Compound, Symmetry, Functional, Volume of the conventional unit cell [Å³], Number of atoms in the cell, Volume per atom [Å³]
Mg3Hf4Zr2N3 (magnesium hafnium zirconium nitride), No. 2, r²SCAN, 209.4, 12, 17.45